First-principles data

formula & space group & theory & M$_{tot}$ per f.u. [μB] \\
\hline
Li2Cu3Ge & R-3m & r2SCAN & 0.00 \\